In3GaO6 (Cmc2_1, No. 36), n-type carriers by HSE06 with spin–orbit coupling -> S (600 K, doping 1e+18 cm⁻³) -386 μV/K, S (600 K, doping 1e+19 cm⁻³) -198 μV/K, S (600 K, doping 1e+20 cm⁻³) -62 μV/K
CdAlSbS (R3m, No. 160), free holes by r2SCAN with spin–orbit coupling (remark: The undoped crystal's own electrons and holes change the coefficient by 10 μV/K or more up to 10¹⁸ per cm³ at 600 K and up to 10¹⁹ at 900 K, and the second set's often at heavier doping and lower temperature too. Those values hang on the gap, and on giving electrons and holes the same relaxation time. r2SCAN usually makes a gap too narrow. HSE06 gives these bands a gap of 0.83 eV) -> S (600 K, doping 1e+18 cm⁻³) 464 μV/K, S (600 K, doping 1e+19 cm⁻³) 294 μV/K, S (600 K, doping 1e+20 cm⁻³) 132 μV/K, S (600 K, doping 1e+21 cm⁻³) 55 μV/K
AuTeI (P21/c), electrons by r2SCAN with spin–orbit coupling (remark: The undoped crystal's own electrons and holes change the coefficient by 10 μV/K or more up to 10¹⁹ per cm³ at 900 K, and the second set's often at heavier doping and lower temperature too. Those values hang on the gap, and on giving electrons and holes the same relaxation time. r2SCAN usually makes a gap too narrow. HSE06 gives these bands a gap of 1.15 eV) -> S (600 K, doping 1e+18 cm⁻³) -697 μV/K, S (600 K, doping 1e+19 cm⁻³) -505 μV/K, S (600 K, doping 1e+20 cm⁻³) -308 μV/K, S (600 K, doping 1e+21 cm⁻³) -121 μV/K
HgCdOSe (Pca2_1, No. 29), n-type carriers by r2SCAN with spin–orbit coupling (remark: The undoped crystal's own electrons and holes change the coefficient by 10 μV/K or more up to 10¹⁸ per cm³ at 300 K, up to 10¹⁹ at 600 K and up to 10¹⁹ at 900 K, and the second set's often at heavier doping and lower temperature too. Those values hang on the overlap, and on giving electrons and holes the same relaxation time. r2SCAN can close a real gap. HSE06 gives these bands a gap of 0.16 eV) -> S (600 K, doping 1e+18 cm⁻³) -50 μV/K, S (600 K, doping 1e+19 cm⁻³) -55 μV/K, S (600 K, doping 1e+20 cm⁻³) -40 μV/K
Sr6Se5S (C2/m, No. 12), n-type carriers by r2SCAN with spin–orbit coupling -> S (600 K, doping 1e+18 cm⁻³) -581 μV/K, S (600 K, doping 1e+19 cm⁻³) -384 μV/K, S (600 K, doping 1e+20 cm⁻³) -195 μV/K, S (600 K, doping 1e+21 cm⁻³) -55 μV/K
C16H20FeN14S2 (P-1, No. 2), free holes by r2SCAN with spin–orbit coupling (remark: The holes are so heavy that they may hop rather than move in bands, which the calculation assumes) -> S (600 K, doping 1e+18 cm⁻³) 786 μV/K, S (600 K, doping 1e+19 cm⁻³) 588 μV/K, S (600 K, doping 1e+20 cm⁻³) 389 μV/K, S (600 K, doping 1e+21 cm⁻³) 189 μV/K
NbRhSn (F-43m), electrons by HSE06 with spin–orbit coupling -> S (600 K, doping 1e+18 cm⁻³) -534 μV/K, S (600 K, doping 1e+19 cm⁻³) -338 μV/K, S (600 K, doping 1e+20 cm⁻³) -159 μV/K, S (600 K, doping 1e+21 cm⁻³) -68 μV/K
lautite (CuAsS), n-type carriers by r2SCAN with spin–orbit coupling (remark: The undoped crystal's own electrons and holes change the coefficient by 10 μV/K or more up to 10¹⁹ per cm³ at 300 K, up to 10²⁰ at 600 K and up to 10²⁰ at 900 K, and the second set's often at heavier doping and lower temperature too. Those values hang on the overlap, and on giving electrons and holes the same relaxation time. r2SCAN can close a real gap. HSE06 gives these bands a gap of 0.57 eV) -> S (600 K, doping 1e+18 cm⁻³) -69 μV/K, S (600 K, doping 1e+19 cm⁻³) -90 μV/K, S (600 K, doping 1e+20 cm⁻³) -168 μV/K, S (600 K, doping 1e+21 cm⁻³) -70 μV/K
Rb2CdO2 (Pbcn, No. 60), free holes by HSE06 with spin–orbit coupling (remark: The holes are so heavy that they may hop rather than move in bands, which the calculation assumes) -> S (600 K, doping 1e+18 cm⁻³) 832 μV/K, S (600 K, doping 1e+19 cm⁻³) 634 μV/K, S (600 K, doping 1e+20 cm⁻³) 436 μV/K, S (600 K, doping 1e+21 cm⁻³) 240 μV/K
orthorhombic-I ZrO2 (Pbca), electrons by HSE06 with spin–orbit coupling -> S (600 K, doping 1e+18 cm⁻³) -684 μV/K, S (600 K, doping 1e+19 cm⁻³) -486 μV/K, S (600 K, doping 1e+20 cm⁻³) -293 μV/K, S (600 K, doping 1e+21 cm⁻³) -126 μV/K
RuBi4I2 (I4/m, No. 87), n-type carriers by HSE06 with spin–orbit coupling -> S (600 K, doping 1e+18 cm⁻³) -611 μV/K, S (600 K, doping 1e+19 cm⁻³) -418 μV/K, S (600 K, doping 1e+20 cm⁻³) -230 μV/K, S (600 K, doping 1e+21 cm⁻³) -65 μV/K
Ge3Te2Se (P-3m1), holes by HSE06 with spin–orbit coupling -> S (600 K, doping 1e+18 cm⁻³) 284 μV/K, S (600 K, doping 1e+19 cm⁻³) 196 μV/K, S (600 K, doping 1e+20 cm⁻³) 146 μV/K
Ba2LaAg5S6 (C2/m, No. 12), n-type carriers by HSE06 with spin–orbit coupling -> S (600 K, doping 1e+18 cm⁻³) -552 μV/K, S (600 K, doping 1e+19 cm⁻³) -355 μV/K, S (600 K, doping 1e+20 cm⁻³) -165 μV/K, S (600 K, doping 1e+21 cm⁻³) -35 μV/K
SrIn2P2 (R-3m, No. 166), n-type carriers by HSE06 with spin–orbit coupling -> S (600 K, doping 1e+18 cm⁻³) -334 μV/K, S (600 K, doping 1e+19 cm⁻³) -184 μV/K, S (600 K, doping 1e+20 cm⁻³) -180 μV/K, S (600 K, doping 1e+21 cm⁻³) -99 μV/K
BaAg2S2 (P-3m1), holes by r2SCAN with spin–orbit coupling -> S (600 K, doping 1e+18 cm⁻³) 700 μV/K, S (600 K, doping 1e+19 cm⁻³) 502 μV/K, S (600 K, doping 1e+20 cm⁻³) 312 μV/K, S (600 K, doping 1e+21 cm⁻³) 157 μV/K
CaMg2SbAs (P3m1, No. 156), free holes by r2SCAN with spin–orbit coupling (remark: The undoped crystal's own electrons and holes change the coefficient by 10 μV/K or more up to 10¹⁸ per cm³ at 900 K, and the second set's often at heavier doping and lower temperature too. Those values hang on the gap, and on giving electrons and holes the same relaxation time. r2SCAN usually makes a gap too narrow. HSE06 gives these bands a gap of 1.36 eV) -> S (600 K, doping 1e+18 cm⁻³) 534 μV/K, S (600 K, doping 1e+19 cm⁻³) 340 μV/K, S (600 K, doping 1e+20 cm⁻³) 167 μV/K, S (600 K, doping 1e+21 cm⁻³) 55 μV/K
PrAuSn (P6_3mc, No. 186), free holes by r2SCAN with spin–orbit coupling (remark: The undoped crystal's own electrons and holes change the coefficient by 10 μV/K or more up to 10²⁰ per cm³ at 300 K, up to 10²⁰ at 600 K and up to 10²⁰ at 900 K, and the second set's often at heavier doping and lower temperature too. Those values, of which some even have their sign reversed, hang on the overlap, and on giving electrons and holes the same relaxation time. r2SCAN can close a real gap. In the DFT code and without spin-orbit coupling, HSE06 gives these bands no gap) -> S (600 K, doping 1e+18 cm⁻³) -19 μV/K, S (600 K, doping 1e+19 cm⁻³) -19 μV/K, S (600 K, doping 1e+20 cm⁻³) -10 μV/K, S (600 K, doping 1e+21 cm⁻³) 27 μV/K
MgZn4Te5 (P3m1, No. 156), free holes by r2SCAN with spin–orbit coupling -> S (600 K, doping 1e+18 cm⁻³) 510 μV/K, S (600 K, doping 1e+19 cm⁻³) 321 μV/K, S (600 K, doping 1e+20 cm⁻³) 169 μV/K, S (600 K, doping 1e+21 cm⁻³) 55 μV/K
Rb3PtH5 (P4/mbm), electrons by r2SCAN with spin–orbit coupling -> S (600 K, doping 1e+18 cm⁻³) -703 μV/K, S (600 K, doping 1e+19 cm⁻³) -504 μV/K, S (600 K, doping 1e+20 cm⁻³) -307 μV/K, S (600 K, doping 1e+21 cm⁻³) -117 μV/K
ScSe2 (C2/m, No. 12), free holes by HSE06 with spin–orbit coupling -> S (600 K, doping 1e+18 cm⁻³) 527 μV/K, S (600 K, doping 1e+19 cm⁻³) 331 μV/K, S (600 K, doping 1e+20 cm⁻³) 156 μV/K, S (600 K, doping 1e+21 cm⁻³) 71 μV/K
BaSnGe3O9 (P-6c2, No. 188), n-type carriers by HSE06 with spin–orbit coupling -> S (600 K, doping 1e+18 cm⁻³) -461 μV/K, S (600 K, doping 1e+19 cm⁻³) -266 μV/K, S (600 K, doping 1e+20 cm⁻³) -101 μV/K
AgMg2GaTe4 (I-42m), electrons by r2SCAN with spin–orbit coupling -> S (600 K, doping 1e+18 cm⁻³) -522 μV/K, S (600 K, doping 1e+19 cm⁻³) -328 μV/K, S (600 K, doping 1e+20 cm⁻³) -159 μV/K, S (600 K, doping 1e+21 cm⁻³) -63 μV/K
Hf2O(PO4)2 (Cmce), holes by r2SCAN with spin–orbit coupling -> S (600 K, doping 1e+18 cm⁻³) 756 μV/K, S (600 K, doping 1e+19 cm⁻³) 558 μV/K, S (600 K, doping 1e+20 cm⁻³) 360 μV/K, S (600 K, doping 1e+21 cm⁻³) 170 μV/K
InGa2N3 (Cmc2_1, No. 36), n-type carriers by HSE06 with spin–orbit coupling -> S (600 K, doping 1e+18 cm⁻³) -355 μV/K, S (600 K, doping 1e+19 cm⁻³) -171 μV/K, S (600 K, doping 1e+20 cm⁻³) -53 μV/K
Fe2P-type Pd2Ge, free holes by r2SCAN with spin–orbit coupling (remark: The undoped crystal's own electrons and holes change the coefficient by 10 μV/K or more up to 10²¹ per cm³ at 300 K, up to 10²¹ at 600 K and up to 10²¹ at 900 K, and the second set's often at heavier doping and lower temperature too. Those values hang on the overlap, and on giving electrons and holes the same relaxation time. HSE06 gives these bands no gap) -> S (600 K, doping 1e+18 cm⁻³) 6 μV/K, S (600 K, doping 1e+19 cm⁻³) 7 μV/K, S (600 K, doping 1e+20 cm⁻³) 7 μV/K, S (600 K, doping 1e+21 cm⁻³) 7 μV/K
CaSn2O5 (Cmcm, No. 63), free holes by r2SCAN with spin–orbit coupling -> S (600 K, doping 1e+18 cm⁻³) 799 μV/K, S (600 K, doping 1e+19 cm⁻³) 601 μV/K, S (600 K, doping 1e+20 cm⁻³) 402 μV/K, S (600 K, doping 1e+21 cm⁻³) 204 μV/K
Al2Si2O7 (C2/m, No. 12), n-type carriers by HSE06 with spin–orbit coupling -> S (600 K, doping 1e+18 cm⁻³) -472 μV/K, S (600 K, doping 1e+19 cm⁻³) -277 μV/K, S (600 K, doping 1e+20 cm⁻³) -109 μV/K
Ba3Cu2Sc2O5S2 (I4/mmm), holes by r2SCAN with spin–orbit coupling -> S (600 K, doping 1e+18 cm⁻³) 677 μV/K, S (600 K, doping 1e+19 cm⁻³) 479 μV/K, S (600 K, doping 1e+20 cm⁻³) 281 μV/K, S (600 K, doping 1e+21 cm⁻³) 91 μV/K
Ga2Te2Se (Cc, No. 9), free holes by HSE06 with spin–orbit coupling -> S (600 K, doping 1e+18 cm⁻³) 538 μV/K, S (600 K, doping 1e+19 cm⁻³) 344 μV/K, S (600 K, doping 1e+20 cm⁻³) 181 μV/K, S (600 K, doping 1e+21 cm⁻³) 68 μV/K
C6H8Cl2N2O2Zn (Pc, No. 7), n-type carriers by HSE06 with spin–orbit coupling (remark: The electrons are so heavy that they may hop rather than move in bands, which the calculation assumes) -> S (600 K, doping 1e+18 cm⁻³) -753 μV/K, S (600 K, doping 1e+19 cm⁻³) -554 μV/K, S (600 K, doping 1e+20 cm⁻³) -356 μV/K, S (600 K, doping 1e+21 cm⁻³) -152 μV/K
BaCdGe (P6_3/mmc, No. 194), n-type carriers by HSE06 with spin–orbit coupling -> S (600 K, doping 1e+18 cm⁻³) 0 μV/K, S (600 K, doping 1e+19 cm⁻³) -5 μV/K, S (600 K, doping 1e+20 cm⁻³) -44 μV/K, S (600 K, doping 1e+21 cm⁻³) -82 μV/K
MgHg2CdS4 (I-42m, No. 121), free holes by r2SCAN with spin–orbit coupling (remark: The undoped crystal's own electrons and holes change the coefficient by 10 μV/K or more up to 10¹⁸ per cm³ at 900 K, and the second set's often at heavier doping and lower temperature too. Those values hang on the gap, and on giving electrons and holes the same relaxation time. r2SCAN usually makes a gap too narrow. HSE06 gives these bands a gap of 1.74 eV) -> S (600 K, doping 1e+18 cm⁻³) 696 μV/K, S (600 K, doping 1e+19 cm⁻³) 498 μV/K, S (600 K, doping 1e+20 cm⁻³) 304 μV/K, S (600 K, doping 1e+21 cm⁻³) 134 μV/K